{"formula": "NaMg₂TcN₄", "sg": "Pmn2₁", "xc": "r2SCAN + spin-orbit coupling", "valence-band spin splitting [meV]": 1, "conduction-band spin splitting Δ_c [meV]": 0.00}
{"formula": "C8H7N3O3S", "sg": "P-1", "xc": "r2SCAN + spin-orbit coupling", "valence-band spin splitting [meV]": 0.00, "coefficient α of the SOC-induced valence-band spin splitting [eV Å]": 0.00, "conduction-band spin splitting Δ_c [meV]": 0.00, "k-linear conduction-band spin-splitting coefficient [eV Å]": 0.00}
{"formula": "RaBe₃O₄", "sg": "P6̄2c", "xc": "r2SCAN + spin-orbit coupling", "valence-band spin splitting [meV]": 0.00, "conduction-band spin splitting Δ_c [meV]": 0.00}
{"formula": "SrGeS₂", "sg": "Pm", "xc": "r2SCAN + spin-orbit coupling", "valence-band spin splitting [meV]": 5, "coefficient α of the SOC-induced valence-band spin splitting [eV Å]": 0.16, "conduction-band spin splitting Δ_c [meV]": 28}